First-principles data

Task: estimate the r²SCAN result for AgCa2CuNiO2S2 (space group I-4m2) (remark: doubtful).
Answer: unit cell volume 269.9 Å³, number of atoms in the cell 18 and volume per atom 14.99 Å³

Task: estimate the r2SCANh result for B13Li3N14 (space group Pc).
Answer: unit cell volume (60 atoms) 576.6 Å³

Task: estimate the r2SCAN+U+rVV10 result for V2F5 (space group C2).
Answer: unit cell volume 332.4 Å³ and number of atoms in the cell 28

Task: estimate the GGA-PBEsol result for Rb3RhCl5F (space group Cm).
Answer: unit cell volume (Z = 2) 631.1 Å³

Task: estimate the GGA-PBEsol result for KCdSbCl6 (space group P312).
Answer: unit cell volume 274.9 Å³ and number of atoms in the cell 9

Q: What does r²SCAN give for PtSn2 (space group I4/mcm)?
A: The unit cell volume is 253.4 Å³ and the number of atoms in the cell is 12.

Task: estimate the GGA-PBEsol result for B2Ca2Ru4SiSn3 (space group I4mm).
Answer: unit cell volume (24 atoms) 414.9 Å³ and volume per atom 17.29 Å³

Q: What does r²SCAN give for Cu2Zn2S3 (space group P3m1)?
A: The unit cell volume is 125.4 Å³ and the number of formula units Z is 1.

Q: What does GGA-PBEsol give for YScAlN3 (space group Imm2)?
A: The unit cell volume (Z = 2) is 137.3 Å³.

Q: What does PBE+D3(BJ) give for O1-nickel dioxide (space group P-3m1)?
A: The unit cell volume is 30.20 Å³ and the number of formula units Z is 1.

Task: estimate the AM05 result for CTi2 (space group P-3m1).
Answer: unit cell volume 38.82 Å³ and number of formula units Z 1

Task: estimate the BEEF-vdW result for ScTi3 (space group P6_3/mmc).
Answer: unit cell volume 149.9 Å³ and number of atoms in the cell 8

Task: estimate the GGA-PBE result for PPu2Te (space group R-3m).
Answer: unit cell volume (hexagonal axes) 649.2 Å³ and number of formula units Z 6

Task: estimate the rev-vdW-DF2 result for LiYI4 (space group P2/m).
Answer: unit cell volume (6 atoms) 221.7 Å³

Task: estimate the r²SCAN result for Hf3TaGa2 (space group Fmm2).
Answer: unit cell volume (24 atoms) 449.8 Å³ and volume per atom 18.74 Å³

Q: What does PET-OMat-S (machine-learned potential) give for CNb2Si2Y2 (space group C2/m)?
A: The unit cell volume is 263.8 Å³ and the number of formula units Z is 2.